Computed values

When Pr3Ni (Pnma) is calculated with r2SCAN, the shear modulus is 14.0 GPa, the Young's modulus is 37.5 GPa, the Poisson ratio is 0.34, the density is 6.75 g/cm³, the hydrostatic bulk modulus is 37.9 GPa and the universal anisotropy index is 1.0.